First-principles data

compound	space group	method	compression modulus [GPa]
tetragonal Ti<sub>2</sub>Co<sub>2</sub>Cu	P4/mbm, no. 127	r2SCAN	173
trigonal Mg<sub>3</sub>Ag<sub>4</sub>In<sub>2</sub>Ga<sub>2</sub>	P-3m1, no. 164	r2SCAN	64
cubic TaSn	P2<sub>1</sub>3, no. 198	r2SCAN	155
tetragonal Ca<sub>2</sub>Ru<sub>3</sub>CuGe<sub>4</sub>	P-4m2, no. 115	r2SCAN	102
orthorhombic YAg<sub>4</sub>Si<sub>2</sub>	Cmmm, no. 65	r2SCAN	104
tetragonal MgZrCu	I4mm, no. 107	r2SCAN	76
hexagonal YHS	P-6m2, no. 187	r2SCAN	97
trigonal Ba<sub>6</sub>PtTi<sub>5</sub>O<sub>18</sub>	P3m1, no. 156	r2SCAN	131
trigonal Mg<sub>2</sub>In<sub>2</sub>SeS<sub>4</sub>	P-3m1, no. 164	r²SCAN+rVV10	43
orthorhombic Mg<sub>3</sub>PdCu	Cmcm, no. 63	r2SCAN	68
tetragonal Ba<sub>5</sub>Bi<sub>2</sub>O<sub>2</sub>	P4/mmm, no. 123	r²SCAN+rVV10	40
hexagonal ErAgGe	P-62m, no. 189	r2SCAN	96
tetragonal TiV<sub>5</sub>Sb<sub>2</sub>	P-4m2, no. 115	r2SCAN	175
trigonal Sr<sub>2</sub>ZnCoO<sub>2</sub>S<sub>2</sub>	P3m1, no. 156	r2SCAN	71
orthorhombic FeCo<sub>2</sub>Al<sub>8</sub>	Immm, no. 71	r2SCAN	130
TiAgZn4	P6/mmm	r2SCAN	102
cubic MoPt<sub>12</sub>	Im-3, no. 204	EAM (force field)	224
tetragonal CuAl<sub>2</sub>AsSe<sub>2</sub>	I-4m2, no. 119	r2SCAN	73
orthorhombic Mg<sub>2</sub>AsN<sub>3</sub>	Cmc2<sub>1</sub>, no. 36	r2SCAN	141
Ti6Al2O	Fm-3m	SevenNet-0 (machine-learned potential)	155
monoclinic Rh<sub>2</sub>SnAs	P2<sub>1</sub>/m, no. 11	r2SCAN	155
rhombohedral Ni<sub>2</sub>Rh<sub>3</sub>O<sub>8</sub>	R-3m, no. 166	r²SCAN+U	105
tetragonal ZrMoN	P4/nmm, no. 129	PET-MAD-S 1.6 (machine-learned potential)	233
trigonal ZrTa<sub>2</sub>Mo<sub>6</sub>	P-31m, no. 162	PBEsol	233
Nb2VCo9	P4/mmm	r2SCAN	229
orthorhombic Mg<sub>6</sub>NiRh<sub>5</sub>	Immm, no. 71	r2SCAN	123
orthorhombic Sc<sub>4</sub>RuRh<sub>3</sub>	Pmmm, no. 47	r2SCAN	152
Ba3OTe2	Pnma	r²SCAN+rVV10	32
Ni4Zn3Ga2	C2/m	r2SCAN	160
cubic TiTaMo<sub>2</sub>	F-43m, no. 216	BEEF-vdW	200
monoclinic MgGeAs<sub>2</sub>O<sub>8</sub>	C2/m, no. 12	MACE-MPA-0+D3(BJ) (machine-learned potential)	80
TiTa2Mo	Fm-3m	PET-OMat-S (machine-learned potential)	176